{"compound": "a-O-Al (40 at.% Al, balance O)", "system": "Cd-for-Al substitution (Cd_Al)", "method": "HSE", "remark": "this method failed its lab check; a learned potential made the glass", "SD of the (0/-1) level above EV over sites [eV]": 0.41}
{"compound": "a-O-Ta (28.6 at.% Ta, balance O)", "system": "interstitial Al atom (Al_i)", "method": "HSE", "remark": "this method failed its lab check; a learned potential made the glass; the carrier often lies away from the defect", "SD of the (+3/+2) level above EV over sites [eV]": 0.20, "SD of the (+2/+1) level above EV over sites [eV]": 0.13, "SD of the (+3/+1) level above EV over sites [eV]": 0.13}
{"compound": "a-O-In (40 at.% In, balance O)", "system": "Y-for-In substitution (Y_In)", "method": "HSE", "remark": "this method failed its lab check; a learned potential made the glass; the carrier often lies away from the defect", "SD of the (+1/0) level above EV over sites [eV]": 0.19}